Sn4CuRh3Sr2 (P-4m2) / DFT-r2SCAN / ΔE_hull: 42 meV/atom / cohesive energy: 4.26 eV/atom / density of states at the Fermi level: 0.54 per eV per atom / γ_bare: 12.7 mJ/(mol K²) / volumetric mass density: 7.61 g/cm^3 / ΔHf (incl. SOC): -0.568 eV/atom
Ga2Ir2YLa (P-3m1) / DFT-r2SCAN / ΔE_hull: 38 meV/atom / cohesive energy: 5.52 eV/atom / density of states at the Fermi level: 0.56 per eV per atom / γ_bare: 7.86 mJ/(mol K²) / volumetric mass density: 9.94 g/cm^3 / ΔHf (incl. SOC): -0.853 eV/atom
Ba3Zn2P4 (C2/m) / r²SCAN+rVV10 / ΔE_hull: 8 meV/atom / cohesive energy: 3.72 eV/atom / density of states at the Fermi level: 0.06 per eV per atom / γ_bare: 1.26 mJ/(mol K²) / volumetric mass density: 4.82 g/cm^3
CuZrMg2 (I4/mmm) / DFT-r2SCAN / ΔE_hull: 15 meV/atom / cohesive energy: 3.33 eV/atom / density of states at the Fermi level: 0.47 per eV per atom / γ_bare: 4.40 mJ/(mol K²) / volumetric mass density: 4.41 g/cm^3
Ni2TiSiO6 (P21/c) / PET-OMat, harmonic, on a structure that the potential relaxed and DFT didn't / MLIP ratio of the top to the bottom of the first phonon gap (1 if gapless): 1.01 / zero-point vibrational energy (ZPVE) from a machine-learning interatomic potential: 75.2 meV/atom / S_vib (298 K, MLIP): 170 J/(mol K)
LaNi4Zn2 (I4/mmm) / DFT-r2SCAN / ΔE_hull: 114 meV/atom / cohesive energy: 3.85 eV/atom / density of states at the Fermi level: 0.62 per eV per atom / γ_bare: 10.22 mJ/(mol K²) / volumetric mass density: 8.46 g/cm^3
Ca2Co(BO3)2 (C2/m) / r²SCAN+U / vib. entropy (50 K): 9 J/(mol K) / vib. entropy (100 K): 43 J/(mol K) / vib. entropy (200 K): 123 J/(mol K) / vib. entropy (298 K): 190 J/(mol K) / vib. entropy (600 K): 340 J/(mol K) / vib. entropy (1000 K): 468 J/(mol K)
CuGa2:Zn (1 Zn_Cu per 7 Cu sites) / DFT-r2SCAN / ΔV/V on formation from the elements: -7.94 % / energy of formation ΔEf: -0.0566 eV/atom / formation energy relative to competing phases: 0.013 eV/atom
Au3Ti (P4/mmm) / PBEsol+DMFT / coefficient of the T-linear term in the electronic heat capacity: 8.984 mJ/(mol K²)
Au2CoLa5 (Pbam), (010) slab, t_film = 18.6 Å / PBEsol+DMFT / coefficient of the T-linear term in the electronic heat capacity: 20.144 mJ/(mol K²)
Rh2CaGe2 (I4/mmm) / DFT-r2SCAN / ΔE_hull: 0.0 meV/atom / cohesive energy: 5.01 eV/atom / density of states at the Fermi level: 0.27 per eV per atom / γ_bare: 3.25 mJ/(mol K²) / volumetric mass density: 7.27 g/cm^3
Al3NiCa3Si2 (P-62m) / DFT-r2SCAN / ΔE_hull: 68 meV/atom / cohesive energy: 3.93 eV/atom / density of states at the Fermi level: 0.35 per eV per atom / γ_bare: 7.38 mJ/(mol K²) / volumetric mass density: 2.99 g/cm^3